DFT results

| Formula | Symmetry | Functional | Result |
|---|---|---|---|
| tetragonal NaCoN | #131 | r2SCAN meta-GGA | cell volume V 90.18 Å³; number of formula units Z 2 |
| cubic Ca$_{3}$In | #225 | WC | unit cell volume 496.0 Å³; number of atoms in the cell 16 |
| monoclinic InGa$_{4}$AlN$_{6}$ | #8 | DFT (PBE) | cell volume V (24 atoms) 299.6 Å³; volume per atom 12.48 Å³ |
| tetragonal Zn$_{2}$AuAlTe$_{4}$ | #121 | r2SCAN meta-GGA | unit cell volume (16 atoms) 468.5 Å³ |